First-principles data

We ran DFT (r2SCAN) on PbCu₄(AsO₄)₃ in #2 and found that its elastic constant C45 is -6.5 GPa, its elastic constant C46 is -0.1 GPa and its elastic constant C56 is 0.7 GPa.
We ran r²SCAN with HSE06 band edges on interstitial fluorine in AcSF in #129 (growth conditions giving the lowest defect formation energy) and found that its defect formation energy of the +1 charge state for EF at the valence band edge is 0.51 eV and its defect formation energy of the -1 charge state for EF at the valence band edge is 3.58 eV.
When LiMn₃S₄F₂ in #164 (+1% uniaxial deformation along [112̄0]) is calculated with r²SCAN+rVV10, the calculated Eg is 0.00 eV.
When changchengite (BiIrS) is calculated with DFT (r2SCAN), the mean atomic volume is 19.7 Å3/atom.
We ran DFT (r2SCAN) on Au₆Zn₆Ga in #191 and found that its resistivity × MFP, worst axis is 15.0 ×10⁻¹⁶ Ω m².
When Sc2Zr3N4 in P-3m1 is calculated with r²SCAN, from the optical spectrum, the plasma frequency ωp of the free electrons is 2.81 eV.
When the (112̄0) surface of lanthanum scandate in #187 (t_film = 8.9 Å) is calculated with DFT-LDA, the valence band maximum below the vacuum level is 5.05 eV.
We ran r²SCAN+rVV10 on KGdSe₂ in #166 and found that its closest Gd–Se contact distance is 2.90 Å and its closest K–Se contact distance is 3.28 Å.
We ran r²SCANh on Zr₂TiPtS₈ in #10 (+3.6% uniaxial deformation along [010]) and found that its calculated Eg is 1.08 eV.
We ran SOGGA on infinite-layer SrCuO₂ and found that its density of states N(E) averaged over approximately EF ± 0.2 eV is 0.177 states/eV per atom and its Fermi-surface average of vF is 6.776 10⁵ m/s.
We ran DFT (r2SCAN) on Ca₈PtN₄ in #216 and found that its Ca root mean square displacement (1D RMSD) at 298 K is 0.117 Å, its Pt root mean square displacement (1D RMSD) at 298 K is 0.161 Å and its N root mean square displacement (1D RMSD) at 298 K is 0.114 Å.
When Ag₂SnSiTe₄ in #42 is calculated with r²SCAN+rVV10, the mean on-site force constant Φii of Ag is 44 N/m, the mean on-site force constant Φii of Sn is 65 N/m, the mean on-site force constant Φii of Si is 173 N/m and the mean on-site force constant Φii of Te is 103 N/m.
We ran OFR2 on Hf2CS MAX phase in P63/mmc and found that its mean atomic volume is 14.6 Å3/atom.
When Zr₃Ti₃SiAs₂ in #189 is calculated with DFT (r2SCAN), the As NQCC (absolute value) is 4.68 MHz and the highest NQR transition frequency for As is 2.34 MHz.
When KLiHgBr₄ in #11 is calculated with r²SCAN+rVV10, the convex hull distance ΔE_hull is 47 meV atom⁻¹, the cohesive energy is 2.58 eV atom⁻¹, the ρ_calc is 4.58 g/cc and the formation enthalpy with spin-orbit coupling is -1.257 eV atom⁻¹.
We ran hybrid DFT (HSE06) on Ti3Ni in P4/mmm and found that its lowest ω_opt(Γ) (< 0 if imaginary) is 147.7 1/cm.
When Zr₃MnRu₄ in #123 is calculated with DFT (r2SCAN), the ⟨V_Bader⟩(Zr) is 12.8 Å3, the ⟨V_Bader⟩(Mn) is 11.6 Å3 and the ⟨V_Bader⟩(Ru) is 20.5 Å3.
When titanous sulfate in #2 is calculated with hybrid DFT (HSE06), the calculated Eg is 2.89 eV.
We ran r²SCAN with spin–orbit coupling on negative charge carriers (e⁻) in P₂S₇ in #14 and found that its thermopower at room temperature for a doping level of 1e+18 cm⁻³ is -612 uV/K, its thermopower at room temperature for a doping level of 1e+19 cm⁻³ is -414 uV/K, its thermopower at room temperature for a doping level of 1e+20 cm⁻³ is -219 uV/K and its thermopower at room temperature for a doping level of 1e+21 cm⁻³ is -49 uV/K.
When BaCu₂Si₂ in #139 is calculated with DFT (r2SCAN), the barium 5p occupation number per atom is 6.0, the occupied Ba 5p band center relative to the Fermi level is -12.79 eV, the copper 3d occupation number per atom is 9.7, the occupied Cu 3d band center relative to the Fermi level is -3.19 eV, the silicon 3p occupation number per atom is 3.4 and the occupied Si 3p band center relative to the Fermi level is -2.58 eV.
We ran r²SCAN+rVV10 on C19H14Cl2O3 in P21 and found that its electron effective mass m* is 6.40 mₑ.
When La₅Sn₃ in #193 is calculated with DFT (r2SCAN), the centroid of the La-projected phonon DOS is 79 1/cm and the centroid of the Sn-projected phonon DOS is 95 1/cm.
When BaLaCuO₂(BO₃) in #100 is calculated with DFT (r2SCAN), the closest B–O contact distance is 1.38 Å, the closest Cu–O contact distance is 1.96 Å, the closest La–O contact distance is 2.52 Å and the closest Ba–O contact distance is 2.81 Å.
When HfZr₄C₄ in #87 is calculated with the bands' velocities (r²SCAN, with PBEsol's spin-orbit correction), the plasma frequency (r2SCAN, with any SOC correction) is 3.36 eV.